Task: estimate the DD-RSH-CAM result for a vanadium vacancy (Vac_V) in Ca2VO4Cl (space group Pbcm, No. 57) (remark: further charges may be stable).
Answer: transition level above valence band (-4/-5) 6.01 eV and transition level below conduction band (-4/-5) 0.79 eV

Task: estimate the r2SCAN with HSE06 band edges result for interstitial H (H_i) in ordered Mg0.5Zn0.5O (space group R-3m, No. 166) (remark: further charges may be stable).
Answer: transition level above valence band (+1/-1) 4.25 eV and transition level below conduction band (+1/-1) 0.21 eV

Task: estimate the HSE06 result for a Li atom occupying a Hg lattice site (LiHg) in Ag2HgSiS4 (space group I-42m, No. 121).
Answer: transition level above valence band (0/-1) 0.09 eV and transition level below conduction band (0/-1) 1.44 eV

Q: What does DD-RSH-CAM give for a N atom occupying an O lattice site (NO) in BaAlNbO5 (space group C2/c, No. 15) (Wyckoff position 4e at (0, 0.06, 0.25))?
A: The transition level above valence band (+3/+2) is 2.65 eV and the transition level below conduction band (+3/+2) is 3.23 eV.

Task: estimate the r2SCAN with HSE06 band edges result for a F atom occupying a Se lattice site (FSe) in CuInSeS (space group Cc, No. 9).
Answer: transition level above valence band (+1/0) 0.99 eV and transition level below conduction band (+1/0) 0.01 eV

Q: What does r2SCAN with HSE06 band edges give for the Ta self-interstitial (Ta_i) in ScTaO4 (space group Pnc2, No. 30)?
A: The transition level above valence band (+5/+4) is 3.47 eV, the transition level below conduction band (+5/+4) is 1.77 eV, the transition level above valence band (+4/+3) is 3.54 eV, the transition level below conduction band (+4/+3) is 1.70 eV, the transition level above valence band (+3/+2) is 3.96 eV and the transition level below conduction band (+3/+2) is 1.28 eV.

Task: estimate the r2SCAN+rVV10 with HSE06 band edges result for the Hg self-interstitial (Hg_i) in MgHg2S3 (space group Imm2, No. 44) (remark: further charges may be stable).
Answer: transition level above valence band (+2/+1) 1.50 eV, transition level below conduction band (+2/+1) 0.04 eV and transition level below conduction band (+1/0) 0.01 eV

Task: estimate the DD-RSH-CAM result for an O vacancy (VO) in Sr(OH)2 (space group Pnma, No. 62) (remark: further charges may be stable).
Answer: transition level above valence band (+2/0) 5.09 eV and transition level below conduction band (+2/0) 3.47 eV